Task: estimate the MS1 result for Co$_2$PtNi$_2$Al$_5$ (Amm2) (remark: another spin order may be lower).
Answer: net magnetic moment per formula unit 1.96 μB

Q: What does TPSS give for Fe7Co4Ni3 (Pm) (remark: another spin order may be lower)?
A: The total magnetic moment is 26.19 μB per formula unit.

Task: estimate the r2SCAN result for CoO(OH) (C2/m).
Answer: magnetic moment 0.00 μB per formula unit

Q: What does PBE give for YPdGa (Pnma)?
A: The total magnetic moment is 0.00 μB/formula unit.